Compound; Space group; Theory; Result
AuCuSn2; No. 164; PET-MAD-S 1.6 (machine-learned potential); bulk modulus B_0 83 GPa
Ti3WAl2C2; No. 156; DFT-r2SCAN; volume 13.6 A^3/atom